{"formula": "PdCu₄Al₂", "sg": "I4/mmm", "xc": "r2SCAN", "real permittivity ε′ at 633 nm": -13, "imaginary relative permittivity (2nk) at 633 nm": 6.9}
{"formula": "Sc₃Cu₂In", "sg": "P4/mmm", "xc": "r2SCAN", "real permittivity ε′ at 633 nm": 0.71, "imaginary relative permittivity (2nk) at 633 nm": 14}
{"formula": "YTiCo", "sg": "P4/nmm", "xc": "r2SCAN", "real permittivity ε′ at 633 nm": -0.27, "imaginary relative permittivity (2nk) at 633 nm": 19}
{"formula": "ScIrIn", "sg": "P6̄2m", "xc": "r2SCAN", "real permittivity ε′ at 633 nm": 9.6, "imaginary relative permittivity (2nk) at 633 nm": 15}
{"formula": "Sc2PtZn", "sg": "Fm-3m", "xc": "r2SCAN", "real permittivity ε′ at 633 nm": -2.5, "imaginary relative permittivity (2nk) at 633 nm": 6.3}
{"formula": "Ti₂IrPd₂PtAl₂", "sg": "P4̄m2", "xc": "r2SCAN", "real permittivity ε′ at 633 nm": 2.6, "imaginary relative permittivity (2nk) at 633 nm": 11}
{"formula": "Ti₂PtP₂", "sg": "P6₃/mmc", "xc": "r2SCAN", "real permittivity ε′ at 633 nm": 0.30, "imaginary relative permittivity (2nk) at 633 nm": 19}
{"formula": "AgIn₅", "sg": "Cmmm", "xc": "r2SCAN", "real permittivity ε′ at 633 nm": -40, "imaginary relative permittivity (2nk) at 633 nm": 16}
{"formula": "Sb3O2S2", "sg": "C2/m", "xc": "r²SCAN+rVV10", "real permittivity ε′ at 633 nm": 9.1, "imaginary relative permittivity (2nk) at 633 nm": 4.1}
{"formula": "SmAgPb", "sg": "P6₃mc", "xc": "r2SCAN", "real permittivity ε′ at 633 nm": 4.6, "imaginary relative permittivity (2nk) at 633 nm": 30}
{"formula": "SrRhBi₂", "sg": "Cmcm", "xc": "r²SCAN+rVV10", "real permittivity ε′ at 633 nm": -2.6, "imaginary relative permittivity (2nk) at 633 nm": 13}
{"formula": "MgPdAuGa", "sg": "Pmmm", "xc": "r2SCAN", "real permittivity ε′ at 633 nm": -13, "imaginary relative permittivity (2nk) at 633 nm": 12}
{"formula": "SrNiCuSi2", "sg": "I-4m2", "xc": "r2SCAN", "real permittivity ε′ at 633 nm": -0.12, "imaginary relative permittivity (2nk) at 633 nm": 7.4}
{"formula": "Fr2K(CO3)2", "sg": "C2/m", "xc": "r2SCAN", "real permittivity ε′ at 633 nm": 1.5, "imaginary relative permittivity (2nk) at 633 nm": 1.0}
{"formula": "KTl2Sb", "sg": "Cmcm", "xc": "r²SCAN+rVV10", "real permittivity ε′ at 633 nm": 16, "imaginary relative permittivity (2nk) at 633 nm": 17}
{"formula": "Ti3Mn", "sg": "Immm", "xc": "r2SCAN", "real permittivity ε′ at 633 nm": 9.6, "imaginary relative permittivity (2nk) at 633 nm": 28}
{"formula": "Ca2Pd5Ga2Al", "sg": "P4/mbm", "xc": "r2SCAN", "real permittivity ε′ at 633 nm": -9.4, "imaginary relative permittivity (2nk) at 633 nm": 12}
{"formula": "Ni3Sn2", "sg": "R-3m", "xc": "r2SCAN", "real permittivity ε′ at 633 nm": -8.8, "imaginary relative permittivity (2nk) at 633 nm": 16}
{"formula": "Sc₂Rh₃Si", "sg": "R3̄m", "xc": "r2SCAN", "real permittivity ε′ at 633 nm": -0.23, "imaginary relative permittivity (2nk) at 633 nm": 29}
{"formula": "nickel disulphide (NiS₂)", "sg": "P2₁/c", "xc": "r²SCAN+rVV10", "real permittivity ε′ at 633 nm": 10, "imaginary relative permittivity (2nk) at 633 nm": 11}
{"formula": "Ta₂PtSe₄S₂", "sg": "C2/m", "xc": "r²SCAN+rVV10", "real permittivity ε′ at 633 nm": 10, "imaginary relative permittivity (2nk) at 633 nm": 6.8}
{"formula": "TiMoAuAl", "sg": "Pmmm", "xc": "r2SCAN", "real permittivity ε′ at 633 nm": -0.13, "imaginary relative permittivity (2nk) at 633 nm": 18}
{"formula": "SrMg₈Pd₄", "sg": "I4/mmm", "xc": "r2SCAN", "real permittivity ε′ at 633 nm": -14, "imaginary relative permittivity (2nk) at 633 nm": 10}
{"formula": "La₂NiPd₄Ga₃", "sg": "P4̄m2", "xc": "r2SCAN", "real permittivity ε′ at 633 nm": -9.1, "imaginary relative permittivity (2nk) at 633 nm": 14}